First-principles data

We ran r2SCAN on tetragonal La₂Rh₄PdSn₃ in #115 and found that its D(EF) with spin-orbit interaction is 0.52 per eV per atom. When tetragonal MgRh₄Zn₂Sn in #123 is calculated with r2SCAN, the D(EF) with spin-orbit interaction is 0.30 per eV per atom. When cubic Rh₂PdSn in #225 is calculated with r2SCAN, the D(EF) with spin-orbit interaction is 1.22 per eV per atom. When Ba2PtSn3 in Pmm2 is calculated with r2SCAN, the D(EF) with spin-orbit interaction is 0.46 per eV per atom. When rhombohedral PtAuZn₆ in #166 is calculated with r2SCAN, the D(EF) with spin-orbit interaction is 0.22 per eV per atom. We ran r2SCAN+rVV10 on hexagonal WMoTe₃Se in #187 and found that its D(EF) with spin-orbit interaction is 0.014 per eV per atom. We ran r2SCAN on trigonal HfZr₃Sb₄ in #156 and found that its D(EF) with spin-orbit interaction is 0.40 per eV per atom. We ran r2SCAN on cubic HfPdZn₂ in #216 and found that its D(EF) with spin-orbit interaction is 0.37 per eV per atom. We ran r2SCAN+rVV10 on tetragonal Ni₅SnTe₂ in #139 and found that its D(EF) with spin-orbit interaction is 0.48 per eV per atom. We ran r2SCAN+rVV10 on orthorhombic La₅Sb₄Te in #71 and found that its D(EF) with spin-orbit interaction is 0.27 per eV per atom. When ScPt6Sb in P4/mmm is calculated with r2SCAN, the D(EF) with spin-orbit interaction is 0.38 per eV per atom. When Hf2MoAl in P4/mmm is calculated with r2SCAN, the D(EF) with spin-orbit interaction is 0.52 per eV per atom. We ran r2SCAN on tetragonal HfFeRh₄Zn₂ in #123 and found that its D(EF) with spin-orbit interaction is 0.17 per eV per atom and its cohesive energy with SOC is 4.98 eV per atom. When monoclinic Ba₂SnTe₅ in #8 is calculated with r2SCAN+rVV10, the D(EF) with spin-orbit interaction is 0.07 per eV per atom. We ran r2SCAN+rVV10 on rhombohedral Y₂IrTe in #166 and found that its D(EF) with spin-orbit interaction is 0.66 per eV per atom. We ran r2SCAN+rVV10 on Hg2InCl in Cmcm and found that its D(EF) with spin-orbit interaction is 0.13 per eV per atom. When Cu3Au2Si in Cm is calculated with r2SCAN, the D(EF) with spin-orbit interaction is 0.28 per eV per atom. When Mg2Pt3Zn2 in C2/m is calculated with r2SCAN, the D(EF) with spin-orbit interaction is 0.28 per eV per atom and the cohesive energy with SOC is 3.74 eV per atom. We ran r2SCAN on Pd9PtAg2 in P4/mmm and found that its D(EF) with spin-orbit interaction is 1.25 per eV per atom. We ran r2SCAN on Ba2Zn2Sn in Cmmm and found that its D(EF) with spin-orbit interaction is 0.49 per eV per atom. When orthorhombic CuAuGa in #40 is calculated with r2SCAN, the D(EF) with spin-orbit interaction is 0.28 per eV per atom. When HfMn4Ge6 in Fmm2 is calculated with r2SCAN, the D(EF) with spin-orbit interaction is 0.56 per eV per atom. We ran r2SCAN on tetragonal SrPt₂AlSi in #129 and found that its D(EF) with spin-orbit interaction is 0.54 per eV per atom. We ran r2SCAN on trigonal TiPtZn in #164 and found that its D(EF) with spin-orbit interaction is 0.31 per eV per atom and its cohesive energy with SOC is 4.52 eV per atom.